DFT results

We ran DFT (r2SCAN) on Li$_3$Y$_3$ZrO$_8$ [C222] and found that its energy above hull is 53 meV/atom, its cohesive energy is 6.31 eV/atom and its density is 4.25 g/cm³.
When K2TeF6 [P31c] is calculated with DFT (r2SCAN), the energy above hull is 0.0 meV/atom, the cohesive energy is 3.69 eV/atom, the density is 3.61 g/cm³ and the formation energy with spin-orbit coupling is -2.654 eV/atom.
We ran DFT (r2SCAN) on KBiMo$_2$O$_8$ [P-3m1] and found that its energy above hull is 50 meV/atom, its cohesive energy is 5.11 eV/atom, its density is 4.05 g/cm³ and its formation energy with spin-orbit coupling is -1.964 eV/atom.
When Cs$_2$NaAmI$_6$ [Fm-3m] is calculated with r2SCAN+rVV10, the energy above hull is 21 meV/atom, the cohesive energy is 2.96 eV/atom, the density is 4.71 g/cm³ and the formation energy with spin-orbit coupling is -1.558 eV/atom.
We ran r2SCAN+rVV10 on Sr$_3$AlP$_3$ [Pnma] and found that its energy above hull is 17 meV/atom, its cohesive energy is 4.13 eV/atom and its density is 3.48 g/cm³.
When Fe$_4$OF$_7$ [P2$_1$] is calculated with r2SCAN+U, the energy above hull is 35 meV/atom and the density is 4.33 g/cm³.
We ran r2SCAN+U on BaSr2CoF8 [P2/m] and found that its energy above hull is 87 meV/atom and its density is 4.63 g/cm³.
We ran DFT (r2SCAN) on Ba$_8$Au$_2$Sb [Cm] and found that its energy above hull is 94 meV/atom, its cohesive energy is 2.86 eV/atom, its density is 4.97 g/cm³ and its formation energy with spin-orbit coupling is -0.529 eV/atom.
When Rb$_4$LaCe$_3$Te$_8$ [R-3m] is calculated with r2SCAN+rVV10, the energy above hull is 0.0 meV/atom, the cohesive energy is 4.22 eV/atom, the density is 5.00 g/cm³ and the formation energy with spin-orbit coupling is -1.677 eV/atom.
When BiCdO$_2$Br [P2$_1$/m] is calculated with r2SCAN+rVV10, the energy above hull is 0.0 meV/atom, the cohesive energy is 3.52 eV/atom, the density is 7.30 g/cm³ and the formation energy with spin-orbit coupling is -1.229 eV/atom.
We ran DFT (r2SCAN) on Cs4RbK3F8 [R-3m] and found that its energy above hull is 21 meV/atom, its cohesive energy is 3.68 eV/atom and its density is 3.96 g/cm³.
We ran r2SCAN+rVV10 on RbSb$_2$Cl$_7$ [P-1] and found that its energy above hull is 0.0 meV/atom, its cohesive energy is 2.93 eV/atom, its density is 3.24 g/cm³ and its formation energy with spin-orbit coupling is -1.360 eV/atom.
When InPuBr5 [P-1] is calculated with r2SCAN+rVV10, the energy above hull is 159 meV/atom, the cohesive energy is 3.31 eV/atom, the density is 5.36 g/cm³ and the formation energy with spin-orbit coupling is -1.321 eV/atom.
We ran DFT (r2SCAN) on Sr6(BP4O16)(PO4) [I-4c2] and found that its energy above hull is 7 meV/atom, its cohesive energy is 5.88 eV/atom and its density is 3.69 g/cm³. Experimentally, it has a density of 3.691 g/cm³ (tetragonal, powder, X-ray density).
We ran r2SCAN+U on Fe$_2$Nb$_2$O$_7$ [C2/m] and found that its energy above hull is 62 meV/atom and its density is 4.47 g/cm³.
We ran r2SCAN+rVV10 on K$_3$SmDy$_2$S$_6$ [C2/m] (remark: 4f levels left out) and found that its energy above hull is 1 meV/atom and its density is 4.21 g/cm³.
We ran r2SCAN+rVV10 on C$_6$H$_{12}$N$_2$O$_7$P$_2$ [P-1] and found that its energy above hull is 100 meV/atom, its cohesive energy is 4.70 eV/atom and its density is 1.82 g/cm³.
We ran r2SCAN+U on Na$_2$CrF$_5$ [C2/c] and found that its energy above hull is 16 meV/atom and its density is 3.09 g/cm³.
When LiAlAs$_2$O$_7$ [C2] is calculated with DFT (r2SCAN), the energy above hull is 0.0 meV/atom, the cohesive energy is 4.78 eV/atom and the density is 4.13 g/cm³. As measured, LiAlAs2O7 (monoclinic) has a density of 4.146 g/cm³ (calculated from lattice parameters, X-ray).
When Rb$_2$CdVCl$_6$ [Fm-3m] is calculated with r2SCAN+U+rVV10, the energy above hull is 33 meV/atom and the density is 3.48 g/cm³.
We ran r2SCAN+U on VOF$_2$ (vanadium oxydifluoride) [P1] and found that its energy above hull is 20 meV/atom and its density is 3.50 g/cm³. In the lab, VOF2 (phase not stated) shows a density of 3.396 g/cm³ (293 K, pycnometry).
We ran r2SCAN+rVV10 on Pd(IO$_3$)$_2$ (palladium iodate) [Pbca] and found that its energy above hull is 7 meV/atom, its cohesive energy is 3.07 eV/atom, its density is 5.85 g/cm³ and its formation energy with spin-orbit coupling is -0.342 eV/atom.
We ran r2SCAN+rVV10 on NpP$_2$O$_6$F$_2$ [C2/m] and found that its energy above hull is 0.0 meV/atom, its cohesive energy is 5.73 eV/atom, its density is 4.76 g/cm³ and its formation energy with spin-orbit coupling is -2.922 eV/atom.
We ran r2SCAN+rVV10 on BSeF [C2/m] and found that its energy above hull is 88 meV/atom, its cohesive energy is 4.66 eV/atom and its density is 3.70 g/cm³.